Cl1 Mo1 O4 Pr1 [P21/c] was studied in r²SCAN, where its ΔEf equals -2.72 eV/atom.
Mn1 O3 Zn1 [Pnma] was studied in r2SCAN+U, where its ΔEf equals -1.74 eV/atom.
Experimentally, GaTe (C2/m) has a formation enthalpy of -78.8 kJ/mol (298 K, calorimetry). Within r²SCAN, monoclinic GaTe [C2/m] is found to have a ΔEf of -0.45 eV/atom.
CuSiF6·4H2O [P21/c] was studied in r2SCAN+rVV10, where its ΔEf equals -1.84 eV/atom.
Ag1 In5 Sc2 [Pbam] was studied in r²SCAN, where its ΔEf equals -0.41 eV/atom.
Within r²SCAN, Y2Fe2RhIr2B4 [Fmmm] is found to have a ΔEf of -0.61 eV/atom.
Experiment gives YAlO3 (Pnma) a formation enthalpy of -1813.4 kJ/mol (perovskite, 298 K). Within r²SCAN, YAlO3 perovskite is found to have a ΔEf of -3.64 eV/atom.
Within r²SCAN, Cd1 Cu2 O4 [I41/amd] is found to have a ΔEf of -0.80 eV/atom.